First-principles data

| Compound | Space group | Method | Total magnetic moment per formula unit [μB] |
|---|---|---|---|
| F₃FeLi | Cmc2₁, No. 36 | PBE+U | 0.00 |
| B₃Be₂ | R3̄m, No. 166 | GGA-PBE | 0.00 |